Simulation summary

LiAg2VS4 in I-42m, no. 121
functional: r2SCAN+SOC
SOC-corrected r2SCAN band gap: 0.54 eV

CaYSn2 in Pmc21, no. 26, Sn-119 Mossbauer data
functional: r2SCAN meta-GGA
mean IS (vs. CaSnO3 or SnO2): 1.93 mm/s

Ti2Mn2Ir2GaAl in C222, no. 21
functional: r2SCAN meta-GGA
electron occupation of the 3d subshell per titanium atom: 2.9
centre of gravity of the occupied Ti 3d states with respect to the top of the valence band: -2.43 eV
electron occupation of the 3d subshell per manganese atom: 5.6
centre of gravity of the occupied Mn 3d states with respect to the top of the valence band: -3.05 eV
electron occupation of the 5d subshell per iridium atom: 8.0
centre of gravity of the occupied Ir 5d states with respect to the top of the valence band: -3.52 eV

GdPS in Pnma, no. 62
functional: r2SCAN shifted to the HSE06 gap
calculated optical absorption onset relative to E_g: 0.56 eV
direct-transition absorption onset at α = 10 × 10⁴ cm⁻¹: 2.54 eV
linear absorption coefficient (direct transitions, 589 nm): 6.6 per μm
theoretical maximum power conversion efficiency of a 0.5 μm thick solar cell from direct absorption: 20.2 %

ZrxLu1−xGe2 (x = 0.5) in Cmcm, no. 63, random mixed crystal
functional: r2SCAN meta-GGA
energy of mixing: -5.2 meV/atom
interaction parameter of mixing Ω_mix: -0.062 eV per shared site
density ρ: 8.12 g cm⁻³
unit-cell volume increase over the Vegard value: -0.6 %

RbTaTe3 in P63/mmc, no. 194
functional: r2SCAN+rVV10
electronic density of states N(E_F) with SO coupling: 0.45 per eV per atom

RbBiO3 in Fd-3m, no. 227
functional: HSE06 hybrid DFT
calculated electronic band gap: 0.84 eV

SrZn2Cl4F2 in C2/m, no. 12
functional: PBEsol+D3
remark: doubtful: it includes the strain energy of another functional's geometry
ΔE_f: -1.98 eV/atom

BeZnCd4Se6 in Cm
functional: r2SCAN meta-GGA
calculated lowest direct bandgap: 1.572 eV

Sr4Rh in Cmce, no. 64
functional: r2SCAN+rVV10
C11: 37.6 GPa
C12: 8.0 GPa
C13: 11.2 GPa
C22: 29.5 GPa
C23: 6.3 GPa
C33: 32.1 GPa

Ag2MgSiSe3S in Cm, no. 8, Mg-site Al, in the growth that favours it most
functional: r2SCAN with HSE06 band edges
remark: further charges may be stable
energy of defect formation with the Fermi level at the gap centre: 0.74 eV

NaAs4N3O6 in P6/mmm, no. 191
functional: rev-vdW-DF2
lowest optical phonon frequency at Γ (imaginary shown as negative): -60.22 cm^-1
strong optical absorption onset E_onset at 10 μm⁻¹: 3.740 eV
R(589 nm): 13.24 %
RI at 589 nm: 2.144
optical constant k at λ = 589 nm: 0.000
RI at 193 nm: 2.018

TaCrP in Pnma
functional: DFT (PBEsol)
bulk resistivity at room temperature: 63.0 μΩ·cm

Fm-3m CaO(100) on P21/c LaVO4(010)
functional: r2SCAN+rVV10 with HSE06 band edges
VBO (CaO − LaVO4): 1.41 eV
CBO (CaO − LaVO4): 1.60 eV

ZrTiSi in P4/nmm, no. 129
functional: r2SCAN meta-GGA
ΔE_f: -0.83 eV/atom

SrBiMn2O6 in I4mm, no. 107
functional: HSE06 hybrid DFT
calculated single-spin-channel band gap: 4.06 eV

Cu3RuO5 in P-1, no. 2
functional: r2SCAN meta-GGA
ΔE_f: -0.77 eV/atom

orthorhombic NaNH2
functional: r2SCAN meta-GGA
hole effective mass along the b axis: 1.1 m_e
effective mass of holes in the c direction: 4.2 m_e
hole effective mass along a: 12 m_e

K6MnSe4 in P63mc, no. 186
functional: r2SCAN+rVV10
largest sphere-integrated spin magnetic moment: 4.29 μ_B
mean spin-splitting energy over the uppermost 1 eV of the occupied bands: 0.002 eV
avg. spin splitting (CBM to CBM + 1 eV): 0.002 eV
energy difference E_non-AM − E_AM between the most stable non-altermagnetic and altermagnetic orders: 0.1 meV per magnetic atom

Sc6Se2S3 in C2/m, no. 12
functional: r2SCAN+rVV10
mean atomic volume: 19.6 Å³/atom

Y2Ga3Al in Cm, no. 8
functional: r2SCAN meta-GGA
C11: 162 GPa
C12: 50.2 GPa
C13: 21.6 GPa
C22: 162 GPa
C23: 57.4 GPa
C33: 153 GPa

P-3m1 Ni2In3(10-10) on P63mc AlN(10-10)
functional: r2SCAN+rVV10
remark: this method failed a lab check: work of separation
work of separation W_sep: 1.77 J m⁻²

Ni7Pt5 in P1, no. 1
functional: r2SCAN meta-GGA
mean net atomic charge of Ni from Bader analysis: 0.31 e
mean net atomic charge of Pt from Bader analysis: -0.43 e

AgMn(SeO4)2 in C2/m
functional: GW (G₀W₀@r2SCAN)
calculated electronic band gap: 2.10 eV